Simulation summary

crystal	symmetry	case	functional	result
GeSi5C5Sn	P3m1, no. 156	5 GPa	PBEsol	lowest optical phonon at the zone centre (negative if imaginary) 61.60 cm⁻¹
AgGaCl3Br	P1	-1% uniaxial strain along [100]	HSE06	lowest optical phonon at the zone centre (negative if imaginary) 24.52 cm⁻¹
Ti2Sn2Te3SSe4	P1, no. 1	sheared by +1.2% between the [010] and [001] axes	HSE06	lowest optical phonon at the zone centre (negative if imaginary) 30.45 cm⁻¹
NiAuPb2	P-3m1, no. 164	(10-10) in-plane biaxial strain of -3.6%	r2SCAN	lowest optical phonon at the zone centre (negative if imaginary) 68.11 cm⁻¹
Pt3S2	R32, no. 155	-	MACE-MPA-0 (machine-learned potential)	lowest optical phonon at the zone centre (negative if imaginary) 63.77 cm⁻¹
cinnabar-type HgTe	-	(11-20) in-plane biaxial strain of -2%	r2SCAN	lowest optical phonon at the zone centre (negative if imaginary) 22.40 cm⁻¹
CaInO2I	C2/m, no. 12	-	MACE-MPA-0 (machine-learned potential)	lowest optical phonon at the zone centre (negative if imaginary) 40.50 cm⁻¹
SiC	C2/m, no. 12	-1.2% strain applied along the [100] axis	GFN1-xTB (tight binding)	lowest optical phonon at the zone centre (negative if imaginary) 206.5 cm⁻¹
spinel Zn2SnO4	Fd-3m, no. 227	-	AM05	lowest optical phonon at the zone centre (negative if imaginary) 99.45 cm⁻¹
Mg2ZrTiO6	C2/m, no. 12	-	PBEsol	lowest optical phonon at the zone centre (negative if imaginary) -128.7 cm⁻¹; mean electronic relative permittivity 5.317; long-wavelength refractive index (mean over directions) 2.306
MgGeN2	I-42d, no. 122	-	PBEsol	lowest optical phonon at the zone centre (negative if imaginary) 249.5 cm⁻¹; mean electronic relative permittivity 5.098; mean lattice thermal conductivity at 300 K 59.81 W/(m K); lattice thermal conductivity across the c axis at 300 K 58.91 W/(m K); lattice thermal conductivity along the c axis at 300 K 61.62 W/(m K); mean lattice thermal conductivity at 300 K with a single isotope of each element 66.28 W/(m K)
LaSrSb2As2	Amm2, no. 38	-	MACE-MPA-0 (machine-learned potential)	lowest optical phonon at the zone centre (negative if imaginary) -64.25 cm⁻¹
In2Ga3N3Bi2	R3m, no. 160	-	PBEsol	lowest optical phonon at the zone centre (negative if imaginary) -27.32 cm⁻¹
PdAu2Zn2	R-3m, no. 166	3 GPa	r2SCAN	lowest optical phonon at the zone centre (negative if imaginary) 96.95 cm⁻¹
MgGa2S2Se2	P1, no. 1	-	PBEsol	lowest optical phonon at the zone centre (negative if imaginary) 86.91 cm⁻¹
BeCu2SnSeS3	P1, no. 1	20 GPa	r2SCAN	lowest optical phonon at the zone centre (negative if imaginary) 47.91 cm⁻¹
Pb3Zr2HfO9	P3m1, no. 156	-	PBEsol	lowest optical phonon at the zone centre (negative if imaginary) 30.15 cm⁻¹; mean electronic relative permittivity 5.977; long-wavelength refractive index (mean over directions) 2.445; birefringence (extraordinary less ordinary index) -0.055
Co3NiCu8	P-3m1	-	PBEsol	lowest optical phonon at the zone centre (negative if imaginary) 108.2 cm⁻¹
RbCu3SSe	P3m1, no. 156	in the CsCu3SSe lattice	r2SCAN	lowest optical phonon at the zone centre (negative if imaginary) 53.05 cm⁻¹; mean electronic relative permittivity 4.702; long-wavelength refractive index (mean over directions) 2.168
Hg4SeTe3	Pmm2, no. 25	-	Stillinger-Weber (force field)	lowest optical phonon at the zone centre (negative if imaginary) 38.81 cm⁻¹
MgAu5As	P4/mmm, no. 123	-	vdW-DF-C09	lowest optical phonon at the zone centre (negative if imaginary) 56.12 cm⁻¹
TiWGe	P4/nmm	-	PET-OMAD-S (machine-learned potential)	lowest optical phonon at the zone centre (negative if imaginary) 73.63 cm⁻¹
LaTaSi3	P63/mmc, no. 194	-	PET-OMAD-S (machine-learned potential)	lowest optical phonon at the zone centre (negative if imaginary) 83.14 cm⁻¹
tetragonal CHN	-	4.5 GPa	HSE06+D3	lowest optical phonon at the zone centre (negative if imaginary) 289.3 cm⁻¹
YbNi4Zn	F-43m, no. 216	in the YbNi4Au lattice	MACE-MPA-0 (machine-learned potential)	lowest optical phonon at the zone centre (negative if imaginary) 99.07 cm⁻¹
Zr2Co	I4/mmm, no. 139	-	PBEsol	lowest optical phonon at the zone centre (negative if imaginary) 139.5 cm⁻¹
Ca2OS	R-3m, no. 166	-	LDA	lowest optical phonon at the zone centre (negative if imaginary) 175.3 cm⁻¹
GaB3As3Sb	P3m1, no. 156	-	PBEsol	lowest optical phonon at the zone centre (negative if imaginary) 60.29 cm⁻¹
Au3In	Pm-3m	-	PET-OMat-S (machine-learned potential)	lowest optical phonon at the zone centre (negative if imaginary) 34.51 cm⁻¹
Sn2S3	P-3m1	on the lattice of Sn2Se3	LDA	lowest optical phonon at the zone centre (negative if imaginary) 50.64 cm⁻¹
Cs2LiAlCl6	Fm-3m	+0.75% biaxial strain in the (111) plane	PBEsol	lowest optical phonon at the zone centre (negative if imaginary) 56.94 cm⁻¹
MgGa2Te4	P-42m, no. 111	-	PBEsol+D3	lowest optical phonon at the zone centre (negative if imaginary) 41.56 cm⁻¹